1. amorphous Zr75Ti18Si7: r2SCAN (remark: a learned potential made the glass; some cells are partly ordered) ρKG(300 K) 163 μΩ-cm